Calculated properties

amorphous 51.4Y₂O₃-35.5Al₂O₃-13.1HfO₂ (mol%) | r2SCAN with HSE06's shift (remark: a learned potential made the glass) | calculated optical gap E_opt from Tauc extrapolation 5.618 eV | real part of the refractive index at 633 nm 1.885
MgNi₂Sb₂Ti in I-42d | r2SCAN | atomic volume 17.6 Å³ per atom
CoF₈Na₂Ni in Cmmm | HSE06 | calculated smallest valence-to-conduction band separation at the same k-point 3.56 eV
LiPd2Be15 in P3m1 | phonons alone in r2SCAN, at 300 K | r2SCAN electron mean free path at 300 K, including any spin-orbit correction 14.3 nm | ρ_ph(300 K) 22.03 uOhm cm
FeVW in P4/nmm | PBEsol+DMFT | highest long-lived on-site d-electron moment in the paramagnetic (PM) phase 1.227 μ_B | largest instantaneous d-shell magnetic moment 2.077 μ_B | quasi-particle mass in units of the bare band mass 2.752
As₂BaF₁₂ in P1, holes in the valence band | r2SCAN + SOC (remark: The holes are so heavy that they may hop rather than move in bands, which the calculation assumes) | thermopower at 900 K for a doping level of 1e+18 cm⁻³ 901 μV/K | thermopower at 900 K for a doping level of 1e+19 cm⁻³ 703 μV/K | thermopower at 900 K for a doping level of 1e+20 cm⁻³ 504 μV/K | thermopower at 900 K for a doping level of 1e+21 cm⁻³ 306 μV/K
CaGd2O4 in Pnma | r2SCAN | ⟨V_Bader⟩(Ca) 12.3 Å^3 | ⟨V_Bader⟩(Gd) 14.4 Å^3 | ⟨V_Bader⟩(O) 14.5 Å^3
pyrochroite H₂MnO₂ | r2SCAN+U | net spin moment 0.00 Bohr magnetons per atom